First-principles data

Crystal & Symmetry & Theory & ω$_p$ [eV] & rms Fermi velocity ⟨v_F²⟩^(1/2) [×10⁵ m/s] & ρ$_0$ × λ [×10⁻¹⁶ Ω m²] & Smallest intraband plasma frequency [eV] & Maximum Drude plasma frequency [eV] & Product of resistivity and electron mean free path along the most favourable axis [×10⁻¹⁶ Ω m²] \\
\hline
Ta4Fe4Si7 & I4/mmm & r2SCAN & 2.29 & 2.41 & 24.5 & 2.16 & 2.54 & 21.9 \\
BaAu2Al & P63/mmc & r2SCAN & 5.19 & 8.18 & 15.9 & 2.26 & 6.15 & 11.7 \\